{"compound": "BaPdGe3", "space_group": "Cmcm", "method": "r2SCAN", "energy above the hull (EAH) [meV/atom]": 24, "cohesive energy (E_coh) [eV/atom]": 4.12, "total DOS at the Fermi energy [per eV per atom]": 0.31, "unrenormalised electronic heat capacity coefficient [mJ/(mol K²)]": 3.65, "mass per unit volume [g/cm3]": 7.02}
{"compound": "rock-salt LaP", "space_group": "Fm-3m", "experimental value": "cohesive energy 5.441 eV per atom (heats of formation), Sommerfeld coefficient 0.8 mJ/(mol K²) (specific heat), density 5.18 g/cm³ (cubic, theoretical density)", "method": "r2SCAN+rVV10", "energy above the hull (EAH) [meV/atom]": 0.0, "cohesive energy (E_coh) [eV/atom]": 5.71, "total DOS at the Fermi energy [per eV per atom]": 0.016, "unrenormalised electronic heat capacity coefficient [mJ/(mol K²)]": 0.08, "mass per unit volume [g/cm3]": 5.09}
{"compound": "Pt2AuAl2", "space_group": "P4/mbm", "method": "r2SCAN", "energy above the hull (EAH) [meV/atom]": 48, "cohesive energy (E_coh) [eV/atom]": 5.23, "total DOS at the Fermi energy [per eV per atom]": 0.19, "unrenormalised electronic heat capacity coefficient [mJ/(mol K²)]": 2.25, "mass per unit volume [g/cm3]": 13.83, "E_form (SOC) [eV/atom]": -0.819}
{"compound": "Hf₅MnSb₂(101)", "space_group": "#140", "system": "7.3 Å film", "method": "PBEsol+DMFT", "linear specific heat coefficient γ [mJ/(mol K²)]": 15.568}
{"compound": "Sr₆InRu₂O₁₂", "space_group": "#12", "method": "r2SCAN", "energy above the hull (EAH) [meV/atom]": 0.0, "cohesive energy (E_coh) [eV/atom]": 5.27, "total DOS at the Fermi energy [per eV per atom]": 0.22, "unrenormalised electronic heat capacity coefficient [mJ/(mol K²)]": 10.7, "mass per unit volume [g/cm3]": 5.70}
{"compound": "K2RhN2", "space_group": "P-3m1", "method": "r2SCAN", "energy above the hull (EAH) [meV/atom]": 0.0, "cohesive energy (E_coh) [eV/atom]": 3.50, "total DOS at the Fermi energy [per eV per atom]": 0.20, "unrenormalised electronic heat capacity coefficient [mJ/(mol K²)]": 2.35, "mass per unit volume [g/cm3]": 3.07}
{"compound": "Ca2Pt5Ge3", "space_group": "Ibam", "method": "r2SCAN", "energy above the hull (EAH) [meV/atom]": 19, "cohesive energy (E_coh) [eV/atom]": 5.25, "total DOS at the Fermi energy [per eV per atom]": 0.52, "unrenormalised electronic heat capacity coefficient [mJ/(mol K²)]": 12.2, "mass per unit volume [g/cm3]": 11.26, "E_form (SOC) [eV/atom]": -0.802}
{"compound": "Sc4AuAl3", "space_group": "P4/mmm", "method": "r2SCAN", "energy above the hull (EAH) [meV/atom]": 30, "cohesive energy (E_coh) [eV/atom]": 4.35, "total DOS at the Fermi energy [per eV per atom]": 0.56, "unrenormalised electronic heat capacity coefficient [mJ/(mol K²)]": 10.56, "mass per unit volume [g/cm3]": 4.92, "E_form (SOC) [eV/atom]": -0.566}
{"compound": "Y₃ZnSi₃", "space_group": "#44", "method": "r2SCAN", "energy above the hull (EAH) [meV/atom]": 42, "cohesive energy (E_coh) [eV/atom]": 4.76, "total DOS at the Fermi energy [per eV per atom]": 0.43, "unrenormalised electronic heat capacity coefficient [mJ/(mol K²)]": 7.00, "mass per unit volume [g/cm3]": 4.72}
{"compound": "Pd₁₆SbP₅", "space_group": "#2", "method": "r2SCAN", "energy above the hull (EAH) [meV/atom]": 24, "cohesive energy (E_coh) [eV/atom]": 4.35, "total DOS at the Fermi energy [per eV per atom]": 0.39, "unrenormalised electronic heat capacity coefficient [mJ/(mol K²)]": 20.0, "mass per unit volume [g/cm3]": 10.06, "E_form (SOC) [eV/atom]": -0.474}
{"compound": "PbFCl-type EuOCl", "space_group": "P4/nmm", "experimental value": "density 6.42 g/cm³", "method": "r2SCAN", "energy above the hull (EAH) [meV/atom]": 0.0, "cohesive energy (E_coh) [eV/atom]": 5.00, "total DOS at the Fermi energy [per eV per atom]": 0.24, "unrenormalised electronic heat capacity coefficient [mJ/(mol K²)]": 1.71, "mass per unit volume [g/cm3]": 6.32}
{"compound": "SrTl2P2", "space_group": "P63/mmc", "method": "PBEsol", "softest optical mode frequency at q = 0 (negative if unstable) [cm⁻¹]": 24.32, "direction-averaged CLTE at room temperature [×10⁻⁶ K⁻¹]": 12.94, "α⊥c(300 K) [×10⁻⁶ K⁻¹]": 12.17, "linear thermal expansion coefficient parallel to the c axis at room temperature [×10⁻⁶ K⁻¹]": 14.48, "mean Gruneisen parameter ⟨γ⟩ (300 K)": 1.265, "molar heat capacity at constant pressure and 300 K [J/(mol K)]": 120.20}